DFT results

| Formula | Symmetry | Functional | S_vib at 50 K [J/(mol K)] | S_vib at 100 K [J/(mol K)] | S_vib at 200 K [J/(mol K)] | S_vib at 298 K [J/(mol K)] | S_vib at 600 K [J/(mol K)] | S_vib at 1000 K [J/(mol K)] | measured |
|---|---|---|---|---|---|---|---|---|---|
| F5Mo | No. 12 | r2SCAN+U+rVV10 | 18.0 | 52.2 | 111.6 | 156.0 | 247.8 | 321.0 | standard entropy 178.7 J/(mol K) (monoclinic, 298 K) |
| AuCu3S2 | No. 1 | r²SCAN | 43.8 | 97.8 | 175.8 | 229.2 | 329.4 | 405.0 | - |